{"formula": "SnPu3Rb3Se8", "sg": "R-3m, No. 166", "xc": "r²SCAN+rVV10", "magnetic polarization J [T]": 0.35, "spin polarisation at the Fermi level [%]": 84}
{"formula": "Ga2CuNi9", "sg": "P4/mmm, No. 123", "xc": "r2SCAN", "magnetic polarization J [T]": 0.35, "spin polarisation at the Fermi level [%]": -58}
{"formula": "Rb2Pu3O14Te2", "sg": "P-1, No. 2", "xc": "r2SCAN", "magnetic polarization J [T]": 0.062}
{"formula": "Pu4PI5", "sg": "C2/m, No. 12", "xc": "r²SCAN+rVV10", "magnetic polarization J [T]": 0.80}
{"formula": "RhFeCo2Se6", "sg": "R3, No. 146", "xc": "r2SCAN", "magnetic polarization J [T]": 0.057, "spin polarisation at the Fermi level [%]": -50}
{"formula": "IrCo2Ta", "sg": "P4/mmm, No. 123", "xc": "r2SCAN", "magnetic polarization J [T]": 0.36, "spin polarisation at the Fermi level [%]": -63}
{"formula": "Sc3Zn3In2", "sg": "Cmcm", "xc": "r2SCAN", "magnetic polarization J [T]": 0.043, "spin polarisation at the Fermi level [%]": 21}
{"formula": "Y5La4", "sg": "I4/mmm, No. 139", "xc": "r2SCAN", "magnetic polarization J [T]": 0.028, "spin polarisation at the Fermi level [%]": 19}